{"compound": "PdPtNi3", "space_group": "No. 6", "method": "DFT-PBEsol", "unit-cell volume (Z = 2) [Å³]": 123.3, "volume per atom [Å³]": 12.33}